Simulation summary

## Zn16IrLa2 in R3m, No. 160
r2SCAN results
energy above the convex hull: 10 meV per atom
cohesive energy (E_coh): 2.35 eV atom⁻¹
density of states at the Fermi energy: 0.42 per eV per atom
Sommerfeld constant without mass enhancement: 18.6 mJ/(mol K²)
calculated density: 8.16 g/cm³
DFT+SOC formation energy: -0.316 eV atom⁻¹

## Sr2CaPd7Pt2 in R-3m
r2SCAN results
energy above the convex hull: 95 meV per atom
cohesive energy (E_coh): 4.35 eV atom⁻¹
density of states at the Fermi energy: 0.81 per eV per atom
Sommerfeld constant without mass enhancement: 22.8 mJ/(mol K²)
calculated density: 9.80 g/cm³
DFT+SOC formation energy: -0.530 eV atom⁻¹

## AlLa2SrO in P4/mmm, No. 123
r2SCAN+rVV10 results
energy above the convex hull: 42 meV per atom
cohesive energy (E_coh): 4.80 eV atom⁻¹
density of states at the Fermi energy: 0.40 per eV per atom
Sommerfeld constant without mass enhancement: 4.70 mJ/(mol K²)
calculated density: 5.27 g/cm³

## Ru2CoW in P4/mmm, No. 123
r2SCAN results
energy above the convex hull: 86 meV per atom
cohesive energy (E_coh): 6.27 eV atom⁻¹
density of states at the Fermi energy: 0.76 per eV per atom
Sommerfeld constant without mass enhancement: 7.20 mJ/(mol K²)
calculated density: 13.9 g/cm³
DFT+SOC formation energy: 0.057 eV atom⁻¹

## Al2B24C in Pnn2
r2SCAN results
energy above the convex hull: 57 meV per atom
cohesive energy (E_coh): 6.05 eV atom⁻¹
density of states at the Fermi energy: 0.16 per eV per atom
Sommerfeld constant without mass enhancement: 10.3 mJ/(mol K²)
calculated density: 2.69 g/cm³

## CrAu3 in P63/mmc
r2SCAN results
energy above the convex hull: 15 meV per atom
cohesive energy (E_coh): 3.52 eV atom⁻¹
density of states at the Fermi energy: 0.27 per eV per atom
Sommerfeld constant without mass enhancement: 2.56 mJ/(mol K²)
calculated density: 15.64 g/cm³
DFT+SOC formation energy: -0.086 eV atom⁻¹

## RhMgSc in Pnma, No. 62
r2SCAN results
energy above the convex hull: 94 meV per atom
cohesive energy (E_coh): 4.35 eV atom⁻¹
density of states at the Fermi energy: 0.56 per eV per atom
Sommerfeld constant without mass enhancement: 3.99 mJ/(mol K²)
calculated density: 5.22 g/cm³

## Zr3SiO in Cmcm
r2SCAN results
energy above the convex hull: 18 meV per atom
cohesive energy (E_coh): 6.56 eV atom⁻¹
density of states at the Fermi energy: 0.32 per eV per atom
Sommerfeld constant without mass enhancement: 3.80 mJ/(mol K²)
calculated density: 6.40 g/cm³